1. Cu1 Rh3 Si4 Y2 (P-4m2): r²SCAN interband ε2 (3 eV) 7.7, interband ε2 (5 eV) 7.0
2. Ge1 Na1 O5 Te1 (C2/c): r²SCAN interband ε2 (3 eV) 0.25, interband ε2 (5 eV) 1.5
3. Au1 Mg2 Sn1 (P4/mmm): r²SCAN interband ε2 (3 eV) 6.9, interband ε2 (5 eV) 3.3
4. ScCoIn5 (P4/mmm): r²SCAN interband ε2 (0.5 eV) 38, interband ε2 (0.75 eV) 29, interband ε2 (1 eV) 29, interband ε2 (1.25 eV) 27, interband ε2 (1.5 eV) 27, interband ε2 (2 eV) 37
5. Ga2 Pd1 Zr1 (P4/mmm): r²SCAN interband ε2 (3 eV) 15, interband ε2 (5 eV) 10
6. Ag1 Au1 Ca1 Si2 (I-4m2): r²SCAN interband ε2 (3 eV) 14, interband ε2 (5 eV) 7.2
7. Ga4 Ir1 Rh2 (Cmmm): r²SCAN interband ε2 (0.5 eV) 33, interband ε2 (0.75 eV) 29, interband ε2 (1 eV) 23, interband ε2 (1.25 eV) 20, interband ε2 (1.5 eV) 16, interband ε2 (2 eV) 17
8. TiVCo2 (P4/mmm): r²SCAN interband ε2 (0.5 eV) 34, interband ε2 (0.75 eV) 20, interband ε2 (1 eV) 18, interband ε2 (1.25 eV) 19, interband ε2 (1.5 eV) 18, interband ε2 (2 eV) 21
9. Cr3 Si1 Ti2 (P63/mmc): r²SCAN interband ε2 (3 eV) 21, interband ε2 (5 eV) 9.2
10. Ca3Zn3In8 (Immm): r²SCAN interband ε2 (3 eV) 12, interband ε2 (5 eV) 3.8
11. Sc3Cu4Ga2 (C2/m): r²SCAN interband ε2 (0.5 eV) 75, interband ε2 (0.75 eV) 51, interband ε2 (1 eV) 39, interband ε2 (1.25 eV) 26, interband ε2 (1.5 eV) 21, interband ε2 (2 eV) 11
12. Nb1 Ni1 Pd1 Te3 (P21/m): r2SCAN+rVV10 interband ε2 (3 eV) 12, interband ε2 (5 eV) 8.1
13. Mg2 Sc1 Y1 (Fm-3m): r²SCAN interband ε2 (3 eV) 7.9, interband ε2 (5 eV) 7.7
14. La4 Pd1 Pt2 (C2/m): r²SCAN interband ε2 (0.5 eV) 70, interband ε2 (0.75 eV) 49, interband ε2 (1 eV) 34, interband ε2 (1.25 eV) 26, interband ε2 (1.5 eV) 19, interband ε2 (2 eV) 14
15. Ni3 Si1 Y1 (P4mm): r²SCAN interband ε2 (3 eV) 9.5, interband ε2 (5 eV) 5.7
16. Hf2 In1 Nb1 (P4/mmm): r²SCAN interband ε2 (0.5 eV) 30, interband ε2 (0.75 eV) 27, interband ε2 (1 eV) 26, interband ε2 (1.25 eV) 20, interband ε2 (1.5 eV) 16, interband ε2 (2 eV) 18
17. ZrTaGa (P4/nmm): r²SCAN interband ε2 (0.5 eV) 30, interband ε2 (0.75 eV) 28, interband ε2 (1 eV) 29, interband ε2 (1.25 eV) 27, interband ε2 (1.5 eV) 27, interband ε2 (2 eV) 15
18. Mg5 Zn3 (C2/m): r²SCAN interband ε2 (0.5 eV) 209, interband ε2 (0.75 eV) 124, interband ε2 (1 eV) 67, interband ε2 (1.25 eV) 40, interband ε2 (1.5 eV) 26, interband ε2 (2 eV) 13
19. Ag4 Al8 La1 (I4/mmm): r²SCAN interband ε2 (3 eV) 18, interband ε2 (5 eV) 4.7
20. La4IrNSe2 (P2/m): r2SCAN+rVV10 interband ε2 (3 eV) 10, interband ε2 (5 eV) 9.6
21. Al1 Ni4 Si3 (R3): r²SCAN interband ε2 (0.5 eV) 34, interband ε2 (0.75 eV) 34, interband ε2 (1 eV) 29, interband ε2 (1.25 eV) 31, interband ε2 (1.5 eV) 32, interband ε2 (2 eV) 26
22. Cu1 Mo2 Rh9 (P4/mmm): r²SCAN interband ε2 (0.5 eV) 78, interband ε2 (0.75 eV) 86, interband ε2 (1 eV) 94, interband ε2 (1.25 eV) 81, interband ε2 (1.5 eV) 69, interband ε2 (2 eV) 53
23. Ca2 Hf1 N4 Nb1 (P2/m): r²SCAN interband ε2 (0.5 eV) 2.6, interband ε2 (0.75 eV) 0.86, interband ε2 (1 eV) 1.0, interband ε2 (1.25 eV) 2.0, interband ε2 (1.5 eV) 1.1, interband ε2 (2 eV) 0.70
24. Pd2 Rh1 Te6 (C2/m): r2SCAN+rVV10 interband ε2 (0.5 eV) 30, interband ε2 (0.75 eV) 23, interband ε2 (1 eV) 27, interband ε2 (1.25 eV) 29, interband ε2 (1.5 eV) 27, interband ε2 (2 eV) 20